Simulation summary

We ran SG4 on RbNaMg2P2 (P4mm) and found that its orientationally averaged effective hole mass (harmonic average) is 0.694 mₑ, its polycrystalline shear modulus in the Voigt-Reuss-Hill approximation is 16.39 GPa, its polycrystalline Young's modulus (Hill) is 40.42 GPa, its c11 is 77.57 GPa and its c12 is 6.47 GPa.